When Fe3Ni2 [R-3m] is calculated with r2SCAN meta-GGA, the Drude plasma frequency is 6.64 eV, the RMS Fermi velocity is 4.31 ×10⁵ m/s, the resistivity–mean free path product (ρλ) is 6.80 ×10⁻¹⁶ Ω m², the smallest intraband plasma frequency is 5.89 eV, the largest principal value of ωp is 6.99 eV and the best-axis ρλ is 5.77 ×10⁻¹⁶ Ω m². When As2AuNd [Pnma] is calculated with r2SCAN meta-GGA, the Drude plasma frequency is 2.29 eV, the RMS Fermi velocity is 6.29 ×10⁵ m/s, the resistivity–mean free path product (ρλ) is 62.5 ×10⁻¹⁶ Ω m², the smallest intraband plasma frequency is 1.03 eV, the largest principal value of ωp is 3.22 eV and the best-axis ρλ is 34.3 ×10⁻¹⁶ Ω m². When HfRu5Zr4 [P4/mmm] is calculated with r2SCAN meta-GGA, the Drude plasma frequency is 4.42 eV, the RMS Fermi velocity is 7.59 ×10⁵ m/s, the resistivity–mean free path product (ρλ) is 19.9 ×10⁻¹⁶ Ω m², the smallest intraband plasma frequency is 4.23 eV, the largest principal value of ωp is 4.51 eV and the best-axis ρλ is 19.3 ×10⁻¹⁶ Ω m². When NVW [P4/nmm] is calculated with r2SCAN meta-GGA, the Drude plasma frequency is 3.49 eV, the RMS Fermi velocity is 3.61 ×10⁵ m/s, the resistivity–mean free path product (ρλ) is 16.0 ×10⁻¹⁶ Ω m², the smallest intraband plasma frequency is 2.38 eV, the largest principal value of ωp is 3.92 eV and the best-axis ρλ is 13.4 ×10⁻¹⁶ Ω m². When C5Ta4W [R-3m] is calculated with r2SCAN meta-GGA, the Drude plasma frequency is 6.85 eV, the RMS Fermi velocity is 7.72 ×10⁵ m/s, the resistivity–mean free path product (ρλ) is 8.44 ×10⁻¹⁶ Ω m², the smallest intraband plasma frequency is 6.65 eV, the largest principal value of ωp is 6.94 eV and the best-axis ρλ is 8.16 ×10⁻¹⁶ Ω m². We ran r2SCAN meta-GGA on NbRu3Ga2 [P4/mmm] and found that its Drude plasma frequency is 4.42 eV, its RMS Fermi velocity is 5.87 ×10⁵ m/s, its resistivity–mean free path product (ρλ) is 15.4 ×10⁻¹⁶ Ω m², its smallest intraband plasma frequency is 3.93 eV, its largest principal value of ωp is 4.64 eV and its best-axis ρλ is 14.8 ×10⁻¹⁶ Ω m². We ran r2SCAN meta-GGA on Ga3Li3Pd2 [R3m] and found that its Drude plasma frequency is 6.84 eV, its RMS Fermi velocity is 9.02 ×10⁵ m/s, its resistivity–mean free path product (ρλ) is 10.2 ×10⁻¹⁶ Ω m², its smallest intraband plasma frequency is 6.22 eV, its largest principal value of ωp is 7.13 eV and its best-axis ρλ is 9.24 ×10⁻¹⁶ Ω m². When Ir4MnSi3Zr2 [P-4m2] is calculated with r2SCAN meta-GGA, the Drude plasma frequency is 2.51 eV, the RMS Fermi velocity is 2.84 ×10⁵ m/s, the resistivity–mean free path product (ρλ) is 23.7 ×10⁻¹⁶ Ω m², the smallest intraband plasma frequency is 2.06 eV, the largest principal value of ωp is 2.70 eV and the best-axis ρλ is 20.9 ×10⁻¹⁶ Ω m². When Ni2PtSb [P4/mmm] is calculated with r2SCAN meta-GGA, the Drude plasma frequency is 4.08 eV, the RMS Fermi velocity is 4.41 ×10⁵ m/s, the resistivity–mean free path product (ρλ) is 13.9 ×10⁻¹⁶ Ω m², the smallest intraband plasma frequency is 2.29 eV, the largest principal value of ωp is 4.73 eV and the best-axis ρλ is 10.6 ×10⁻¹⁶ Ω m². When AgAl3Pt4Y2 [P-4m2] is calculated with r2SCAN meta-GGA, the Drude plasma frequency is 4.15 eV, the RMS Fermi velocity is 5.18 ×10⁵ m/s, the resistivity–mean free path product (ρλ) is 15.8 ×10⁻¹⁶ Ω m², the smallest intraband plasma frequency is 3.54 eV, the largest principal value of ωp is 4.42 eV and the best-axis ρλ is 13.5 ×10⁻¹⁶ Ω m². When Ag3Al2Zn2 [P-1] is calculated with r2SCAN meta-GGA, the Drude plasma frequency is 7.24 eV, the RMS Fermi velocity is 10.9 ×10⁵ m/s, the resistivity–mean free path product (ρλ) is 10.8 ×10⁻¹⁶ Ω m², the smallest intraband plasma frequency is 6.48 eV, the largest principal value of ωp is 7.62 eV and the best-axis ρλ is 9.61 ×10⁻¹⁶ Ω m². When Ag2RhY [P4/mmm] is calculated with r2SCAN meta-GGA, the Drude plasma frequency is 2.91 eV, the RMS Fermi velocity is 5.06 ×10⁵ m/s, the resistivity–mean free path product (ρλ) is 36.5 ×10⁻¹⁶ Ω m², the smallest intraband plasma frequency is 2.86 eV, the largest principal value of ωp is 3.00 eV and the best-axis ρλ is 35.7 ×10⁻¹⁶ Ω m². When Ag5Ga2La [Immm] is calculated with r2SCAN meta-GGA, the Drude plasma frequency is 4.77 eV, the RMS Fermi velocity is 6.68 ×10⁵ m/s, the resistivity–mean free path product (ρλ) is 15.1 ×10⁻¹⁶ Ω m², the smallest intraband plasma frequency is 4.42 eV, the largest principal value of ωp is 5.39 eV and the best-axis ρλ is 11.7 ×10⁻¹⁶ Ω m². When Pt3RhSe8 [R-3m] is calculated with r2SCAN+rVV10, the Drude plasma frequency is 2.22 eV, the RMS Fermi velocity is 3.56 ×10⁵ m/s, the resistivity–mean free path product (ρλ) is 39.1 ×10⁻¹⁶ Ω m², the smallest intraband plasma frequency is 1.51 eV, the largest principal value of ωp is 2.50 eV and the best-axis ρλ is 31.5 ×10⁻¹⁶ Ω m². When In3Sc2 [Fdd2] is calculated with r2SCAN meta-GGA, the Drude plasma frequency is 3.04 eV, the RMS Fermi velocity is 3.49 ×10⁵ m/s, the resistivity–mean free path product (ρλ) is 19.6 ×10⁻¹⁶ Ω m², the smallest intraband plasma frequency is 2.56 eV, the largest principal value of ωp is 3.33 eV and the best-axis ρλ is 15.7 ×10⁻¹⁶ Ω m². When Au8Fe [I4/mmm] is calculated with r2SCAN meta-GGA, the Drude plasma frequency is 4.61 eV, the RMS Fermi velocity is 5.98 ×10⁵ m/s, the resistivity–mean free path product (ρλ) is 15.2 ×10⁻¹⁶ Ω m², the smallest intraband plasma frequency is 4.45 eV, the largest principal value of ωp is 4.92 eV and the best-axis ρλ is 13.1 ×10⁻¹⁶ Ω m². When BHf6Sb2 [P-62m] is calculated with r2SCAN meta-GGA, the Drude plasma frequency is 2.44 eV, the RMS Fermi velocity is 4.06 ×10⁵ m/s, the resistivity–mean free path product (ρλ) is 35.2 ×10⁻¹⁶ Ω m², the smallest intraband plasma frequency is 1.18 eV, the largest principal value of ωp is 3.89 eV and the best-axis ρλ is 14.0 ×10⁻¹⁶ Ω m². We ran r2SCAN meta-GGA on CuMn2Ti3 [P4/mmm] and found that its Drude plasma frequency is 4.63 eV, its RMS Fermi velocity is 3.50 ×10⁵ m/s, its resistivity–mean free path product (ρλ) is 8.66 ×10⁻¹⁶ Ω m², its smallest intraband plasma frequency is 3.73 eV, its largest principal value of ωp is 5.01 eV and its best-axis ρλ is 7.35 ×10⁻¹⁶ Ω m². We ran r2SCAN+rVV10 on PdAuBi4 [I4/mcm] and found that its Drude plasma frequency is 4.32 eV, its RMS Fermi velocity is 6.68 ×10⁵ m/s, its resistivity–mean free path product (ρλ) is 18.6 ×10⁻¹⁶ Ω m², its smallest intraband plasma frequency is 4.29 eV, its largest principal value of ωp is 4.36 eV and its best-axis ρλ is 18.5 ×10⁻¹⁶ Ω m². We ran r2SCAN meta-GGA on Au2Cu3La [P6/mmm] and found that its Drude plasma frequency is 5.26 eV, its RMS Fermi velocity is 6.23 ×10⁵ m/s, its resistivity–mean free path product (ρλ) is 11.7 ×10⁻¹⁶ Ω m², its smallest intraband plasma frequency is 4.55 eV, its largest principal value of ωp is 6.45 eV and its best-axis ρλ is 8.59 ×10⁻¹⁶ Ω m². When SrFe2Al3 [Cmcm] is calculated with r2SCAN meta-GGA, the Drude plasma frequency is 1.48 eV, the RMS Fermi velocity is 1.59 ×10⁵ m/s, the resistivity–mean free path product (ρλ) is 40.6 ×10⁻¹⁶ Ω m², the smallest intraband plasma frequency is 0.97 eV, the largest principal value of ωp is 1.88 eV and the best-axis ρλ is 25.2 ×10⁻¹⁶ Ω m². When Ti2Ni2GeSb [I-42d] is calculated with r2SCAN meta-GGA, the Drude plasma frequency is 2.83 eV, the RMS Fermi velocity is 3.00 ×10⁵ m/s, the resistivity–mean free path product (ρλ) is 18.9 ×10⁻¹⁶ Ω m², the smallest intraband plasma frequency is 2.67 eV, the largest principal value of ωp is 2.91 eV and the best-axis ρλ is 18.0 ×10⁻¹⁶ Ω m². When CaPtSrZn [Amm2] is calculated with r2SCAN meta-GGA, the Drude plasma frequency is 3.86 eV, the RMS Fermi velocity is 5.19 ×10⁵ m/s, the resistivity–mean free path product (ρλ) is 18.9 ×10⁻¹⁶ Ω m², the smallest intraband plasma frequency is 3.06 eV, the largest principal value of ωp is 4.61 eV and the best-axis ρλ is 15.0 ×10⁻¹⁶ Ω m². We ran r2SCAN meta-GGA on HfRhSn [P-62m] and found that its Drude plasma frequency is 2.88 eV, its RMS Fermi velocity is 4.86 ×10⁵ m/s, its resistivity–mean free path product (ρλ) is 29.4 ×10⁻¹⁶ Ω m², its smallest intraband plasma frequency is 0.81 eV, its largest principal value of ωp is 4.86 eV and its best-axis ρλ is 10.4 ×10⁻¹⁶ Ω m².